We ran r²SCAN on Mn₂Ru in Cmcm and found that its small-sphere absorption in water over the 400–700 nm range is 11 μm²/μm³ and its small-sphere absorption in water over the 700–1350 nm range is 3.7 μm²/μm³.